First-principles data

ReAlGe (space group Cmcm) | r²SCAN | density: 11.08 g/cm³ | energy above competing phases: 42 meV/atom | cohesive energy: 5.17 eV/atom
Co₄Ge₄Zr₃ (space group #71) | r²SCAN | density: 8.03 g/cm³ | energy above competing phases: -10 meV/atom | cohesive energy: 5.28 eV/atom | states at Fermi level: 0.39 per eV per atom
Cu₆₇W₃₃ metallic glass | r²SCAN (remark: a learned potential made the glass; the alloy has partly unmixed; some cells are partly ordered) | density: 12.9 g/cm³
CaB2O4 (space group Pccn) | r²SCAN | density: 3.28 g/cm³ | cohesive energy: 6.56 eV/atom; vs observed: density = 2.88 g/cm³ (calciborite, measured specific gravity)
As₂S₉ (space group #155) | r²SCAN+rVV10 | density: 1.73 g/cm³ | energy above competing phases: 110 meV/atom | cohesive energy: 3.04 eV/atom
Cu₄S₃ (space group #176) | GGA-PBEsol | density: 4.47 g/cm³ | energy above competing phases: 45 meV/atom | states at Fermi level: 0.82 per eV per atom
chalcopyrite NaPN2 (space group I-42d) | r²SCAN | density: 3.17 g/cm³ | energy above competing phases: -210 meV/atom | cohesive energy: 4.31 eV/atom
Br₁₈Cs₆InPb₅ (space group #2) | r²SCAN+rVV10 | density: 4.82 g/cm³ | energy above competing phases: 27 meV/atom | cohesive energy: 3.11 eV/atom
rocksalt barium monosulfide (space group #225) | r²SCAN | density: 4.24 g/cm³ | cohesive energy: 4.92 eV/atom; vs observed: density = 4.3 g/cm³ (cubic, 293 K), cohesive energy = 218 kcal/mol
Mo₃Ni₂O₈ (space group #186) | r²SCAN+U | density: 6.23 g/cm³ | energy above competing phases: 127 meV/atom
RbSrSi2NH6F22 (space group P1) | r²SCAN | density: 2.61 g/cm³ | energy above competing phases: 14 meV/atom | cohesive energy: 3.84 eV/atom
Ca₂OS₃Zn₂ (space group #25) | GGA-PBEsol | density: 3.832 g/cm³ | mean distance to the nearest neighbour: 2.404 Å | lattice constant a: 3.555 Å | lattice constant b: 5.406 Å | lattice constant c: 7.285 Å | mean distance from O to its 6 nearest neighbours: 2.459 Å